Calculated properties

At the r²SCAN+rVV10 level, In3SnBr5 in P212121, No. 19 shows a second-order elastic constant C44 of 6.0 GPa, a second-order elastic constant C55 of 10.3 GPa and a second-order elastic constant C66 of 10.2 GPa.

According to DFT-PBEsol, Zr4ZnSnC2 in P-6m2, No. 187 (same cell size and shape as Ta4ZnSnC2) has an electronic DOS in a window of about ±0.2 eV centered on the Fermi energy of 0.600 states/eV per atom.

According to DFT (r2SCAN), Ni2PdSb in Pmmn, No. 59 has a nickel 3d occupation number per atom of 9.0, a mean energy of the filled nickel 3d states measured from the Fermi level of -1.70 eV, a palladium 4d occupation number per atom of 9.4, a mean energy of the filled palladium 4d states measured from the Fermi level of -3.41 eV, an antimony 5s occupation number per atom of 1.6 and a mean energy of the filled antimony 5s states measured from the Fermi level of -10.85 eV.

At the DFT (r2SCAN) level, Pa2UO7 in R-3m shows a saturation magnetisation μ_0M_s of 0.17 T.

At the DFT (r2SCAN) level, Ir6BeGa4Al in P21 shows a bulk modulus B_0 of 223 GPa.

At the r²SCAN with HSE06's shift level, amorphous AsSeS (atomic ratio As:Se:S = 35:45:20) (remark: a learned potential made the glass; this method failed a lab check: Tauc gap, between like materials) shows a calculated E_Tauc of 1.678 eV.

According to DFT (r2SCAN), Ba2Sr(BO3)2 in R-3m has a mean Ba Bader volume of 23.9 Å3, a mean Sr Bader volume of 16.8 Å3, a mean B Bader volume of 1.7 Å3 and a mean O Bader volume of 16.2 Å3.

According to DFT (r2SCAN), YSc(AsO4)2 in I-4m2, No. 119 has an energy above hull (E_hull) of 19 meV per atom, a cohesive energy per atom of 5.58 eV/atom and a calculated density of 4.62 g/cm^3.

At the DFT-PBEsol level, MgPb2Se3 in P-3m1, No. 164 ((0001) in-plane biaxial strain of +1.2%) shows a lowest optical phonon frequency at Γ (imaginary shown as negative) of 50.26 cm^-1, a mean κ_lat (T = 300 K) of 1.075 W/(m·K), a phonon thermal conductivity perpendicular to the c-axis at 300 K of 0.995 W/(m·K), a c-axis lattice thermal conductivity at 300 K of 1.236 W/(m·K) and an orientation-averaged phonon thermal conductivity at 300 K for isotopically pure material of 1.078 W/(m·K).

At the DFT (r2SCAN) level, HfTi3C4 in Pm-3m shows an unscreened Drude plasma energy of 3.43 eV, a ħω of the lowest plasmon of 11.37 eV, a solar-weighted absorptance of an optically thick sample of 49 %, a T_lum (film thickness 10 nm) of 26 % and an avg. Im ε_inter for λ from 800 to 2500 nm of 27.

According to DFT (r2SCAN), Ca2Pd2Ge3 in Cmcm, No. 63 has a bulk modulus B_0 of 87 GPa.

At the DFT (r2SCAN) level, Cs2Hf4Sb4ON in P4/mmm, No. 123 shows a calculated density of 7.27 g/cm^3, a ΔE vs. competing phases of 7 meV per atom, a cohesive energy per atom of 4.94 eV/atom and a density of states at the Fermi level of 0.15 per eV per atom.

At the DFT (r2SCAN) level, Cs2Pa3ReO12 in R-3m shows an electric field gradient V_zz at Re of 2.06 ×10²¹ V/m², an electric field gradient asymmetry η at the rhenium nucleus of 0.00, a magnitude of the Re quadrupole coupling constant of 96.7 MHz and a highest Re NQR frequency of 29.0 MHz.

At the r²SCAN+D4 level, Bi2ZnTiO6 in P312, No. 149 shows a total magnetic moment per atom of 0.00 μ_B/atom.

According to DFT (r2SCAN), TlClO3 in R3m has a nearest-neighbour Cl–O distance of 1.50 Å and a nearest-neighbour Tl–O distance of 2.98 Å.

At the r²SCAN+rVV10 level, Cs3HgCl5 in Pnma, No. 62 shows a nearest-neighbour Hg–Cl distance of 2.46 Å and a nearest-neighbour Cs–Cl distance of 3.32 Å.

According to r²SCAN+rVV10, ZnSbCl7 in Fddd, No. 70 has a total magnetic moment per atom of 0.00 μ_B/atom.

According to r²SCAN+U, SrCuP2O7 in P21/c, No. 14 has an energy above hull (E_hull) of 0.0 meV per atom and a calculated density of 3.95 g/cm^3.

According to DFT (r2SCAN), LaFeBN in P4/nmm, No. 129 has an electric field gradient V_zz at La of 3.01 ×10²¹ V/m², an electric field gradient asymmetry η at the lanthanum nucleus of 0.00, a magnitude of the La quadrupole coupling constant of 15.0 MHz, a highest La NQR frequency of 3.21 MHz, an electric field gradient V_zz at Fe of -0.58 ×10²¹ V/m² and an electric field gradient asymmetry η at the iron nucleus of 0.00.

At the DFT (r2SCAN) level, CrPd6Te2 in I4mm, No. 107 shows a Cr spin moment magnitude (with SOC) of 3.45 μB.

At the DFT (r2SCAN) level, YbPdAl in Pnma, No. 62 shows an interband ε_2 at 3 eV of 8.7 and an interband ε_2 at 5 eV of 4.6.

According to r²SCAN+U, CaFe3Si2O8(OH) in P21/c, No. 14 has a m_h* along a of 2.3 m0.

According to SevenNet-0 (machine-learned potential), AgNaSn2I6 in R3, No. 146 has a lowest optical phonon frequency at Γ (imaginary shown as negative) of 15.18 cm^-1.

According to r²SCAN+U+rVV10, NaLiCoBr4 in I-4, No. 82 has an average net Bader charge per Na atom of 0.88 e, an average net Bader charge per Li atom of 0.90 e, an average net Bader charge per Co atom of 1.09 e and an average net Bader charge per Br atom of -0.72 e.

According to DFT (r2SCAN), MnAlSi in I4mm has a hole Fröhlich coupling constant of 0.529, a hole polaron binding energy of 31 meV, a m* (hole polaron) of 1.4 m0 and a mean polar LO phonon energy of 58 meV.

At the DFT-PBEsol level, the (110) surface of NbRu2Fe in P4/mmm (4.4 Å film) shows a surface energy per unit area of 2.40 J/m².

At the DFT (r2SCAN) level, HfTiMo2N2 in Pm, No. 6 shows a mean atomic volume of 12.7 Å³ per atom.

At the DFT (r2SCAN) level, MgRu2O6 in P-31m, No. 162 shows an rms atomic displacement of magnesium per Cartesian direction at 298 K of 0.082 Å, an rms atomic displacement of ruthenium per Cartesian direction at 298 K of 0.066 Å and an rms atomic displacement of oxygen per Cartesian direction at 298 K of 0.078 Å.

At the r²SCAN with spin–orbit coupling level, NiRuRhPt in I-4m2, No. 119 shows a Ru orbital moment for magnetization along the b axis of 0.003 μB.

According to r²SCAN with spin–orbit coupling, Cr2AsTe6 in P-31m has an arsenic orbital moment m_orb for S ∥ c of 0.001 μB and an orbital moment μ_L of As with magnetisation parallel to [1 −1 0] of 0.004 μB.

According to MACE-MPA-0 (machine-learned potential), Na3Li2InO4 in C2, No. 5 has a mean atomic volume of 14.7 Å³ per atom.

At the DFT (r2SCAN) level, La2Ir4ZnGe3 in P-4m2 shows a total DOS at the Fermi energy calculated with SOC of 0.59 per eV per atom.